CaRh4B (P6/mmm) / r2SCAN meta-GGA / ε2^inter(3 eV) 12 / ε2^inter(5 eV) 5.4
ScCr₆GaGe₅ (Pm) / r2SCAN meta-GGA / Sc 3d projected DOS at the Fermi level (states/eV per Sc atom) 0.35 / Cr 3d projected DOS at the Fermi level (states/eV per Cr atom) 0.41 / Ga 4s projected DOS at the Fermi level (states/eV per Ga atom) 0.040 / Ga 4p projected DOS at the Fermi level (states/eV per Ga atom) 0.18 / Ge 4s projected DOS at the Fermi level (states/eV per Ge atom) 0.020 / Ge 4p projected DOS at the Fermi level (states/eV per Ge atom) 0.12